Simulation summary

Within r2SCAN+rVV10, Cu2MgSnTe4 in Pmn21 is found to have a distance to the convex hull of 35 meV/atom, a cohesive energy of 3.29 eV per atom, a crystallographic density Dx of 5.49 g/cm³ and a formation energy E_f calculated with spin–orbit coupling (SOC) of -0.341 eV per atom.

Within DFT-r2SCAN, Bi2GeO5 in C2/c is found to have a number of 4p electrons per germanium atom in filled states of 1.0, a DOS-weighted average of E − E_VBM over occupied Ge 4p states of -4.25 eV, a number of 2p electrons per oxygen atom in filled states of 5.0 and a DOS-weighted average of E − E_VBM over occupied O 2p states of -2.65 eV.

Within DFT-r2SCAN, YMgPd4Al2 in R-3m is found to have a mean Y Bader volume of 15.0 Å³, a mean Mg Bader volume of 5.0 Å³, a mean Pd Bader volume of 24.1 Å³ and a mean Al Bader volume of 9.1 Å³.

Cd4CsP3 in P4/mmm was studied in r2SCAN+rVV10 shifted to the HSE06 gap, where its ordinary index no at 589 nm (E ⊥ c) equals 3.74 and its nc(589 nm) equals 3.44.